{"formula": "calcium tin oxide CaSnO3", "sg": "Imma", "xc": "PET-OMat-S (machine-learned potential)", "energy relative to the R-3 structure [meV/atom]": 44.33}